Computed values

* Ni<sub>3</sub>GeSe<sub>4</sub> (space group Pc): PBEsol+DMFT electronic heat capacity coefficient γ 25.032 mJ/(mol K²)
* NiTa<sub>2</sub> (space group P4/nmm): PBEsol+DMFT electronic heat capacity coefficient γ 6.993 mJ/(mol K²)
* Co<sub>10</sub>TiNb (space group R-3): PBEsol+DMFT electronic heat capacity coefficient γ 98.62 mJ/(mol K²)
* CuCaO<sub>2</sub> (space group P4/mmm), -1% uniaxial strain along [100]: PBEsol+DMFT electronic heat capacity coefficient γ 3.840 mJ/(mol K²)
* CoCu<sub>2</sub>Ru<sub>2</sub> (space group Immm), on the lattice of Ru2Rh2Co: PBEsol+DMFT electronic heat capacity coefficient γ 31.750 mJ/(mol K²)
* Ir2Ni3 (space group I4/mmm): PBEsol+DMFT electronic heat capacity coefficient γ 21.620 mJ/(mol K²)
* In<sub>2</sub>Zn<sub>3</sub>PdZr<sub>2</sub> (space group P-4m2): PBEsol+DMFT electronic heat capacity coefficient γ 7.968 mJ/(mol K²)
* NiVSrAs<sub>2</sub> (space group I-4m2): PBEsol+DMFT electronic heat capacity coefficient γ 34.925 mJ/(mol K²)
* AlNi<sub>12</sub>As<sub>3</sub> (space group P4/mmm): PBEsol+DMFT electronic heat capacity coefficient γ 28.50 mJ/(mol K²)
* Zr4RuAlC2 (space group P-6m2): PBEsol+DMFT electronic heat capacity coefficient γ 12.184 mJ/(mol K²)
* Nb<sub>2</sub>Ta<sub>3</sub>CN<sub>4</sub> (space group P3m1): PBEsol+DMFT electronic heat capacity coefficient γ 6.83 mJ/(mol K²)
* SnNbHf<sub>2</sub>S<sub>8</sub> (space group P2/m): PBEsol+DMFT electronic heat capacity coefficient γ 9.96 mJ/(mol K²)